Computed values

At the r2SCAN+U level, orthorhombic GdMn2O5 in Pbam (remark: without LO-TO splitting) shows a highest phonon wavenumber at q = 0 (without LO–TO splitting) of 703 cm-1.
According to r²SCAN, KH2PO3S in Cm (remark: without LO-TO splitting) has a highest phonon wavenumber at q = 0 (without LO–TO splitting) of 2729 cm-1.
At the r2SCAN+rVV10 level, monoclinic MnSb4SeS6 in C2/m (remark: has imaginary modes; without LO-TO splitting) shows a highest phonon wavenumber at q = 0 (without LO–TO splitting) of 324 cm-1.
According to PBEsol, orthorhombic In4AlPAs4 in Imm2 (pressurized to 4.5 GPa) (remark: without LO-TO splitting) has a highest phonon wavenumber at q = 0 (without LO–TO splitting) of 366 cm-1.
At the SOGGA11 level, tetragonal W2GeP in P4mm (remark: without LO-TO splitting) shows a highest phonon wavenumber at q = 0 (without LO–TO splitting) of 289 cm-1.
According to BLYP+D3(BJ), BiAsSe3 in R3m (at 2 GPa) (remark: without LO-TO splitting) has a highest phonon wavenumber at q = 0 (without LO–TO splitting) of 222 cm-1.
According to r²SCAN, CuBSe2 in Pna21 (remark: without LO-TO splitting) has a highest phonon wavenumber at q = 0 (without LO–TO splitting) of 616 cm-1.
According to PET-MAD-S 1.6+D3(BJ) (machine-learned potential), chalcopyrite LiGaSe2 (remark: without LO-TO splitting) has a highest phonon wavenumber at q = 0 (without LO–TO splitting) of 358 cm-1.
At the r²SCAN level, tetragonal BaAl2Se4 in I4/m (remark: without LO-TO splitting) shows a highest phonon wavenumber at q = 0 (without LO–TO splitting) of 438 cm-1.
According to r2SCAN+rVV10, rhombohedral AgSbS3 in R-3 (remark: without LO-TO splitting) has a highest phonon wavenumber at q = 0 (without LO–TO splitting) of 334 cm-1.
According to PBEsol, rhombohedral Ba2LaRuO6 in R-3 (biaxially strained by +1.5% in the (0001) plane, cell otherwise fixed) (remark: not the ground state; without LO-TO splitting) has a highest phonon wavenumber at q = 0 (without LO–TO splitting) of 700 cm-1.
At the PET-OMat-S (machine-learned potential) level, rhombohedral In5N2P2Sb in R3m (remark: without LO-TO splitting) shows a highest phonon wavenumber at q = 0 (without LO–TO splitting) of 503 cm-1.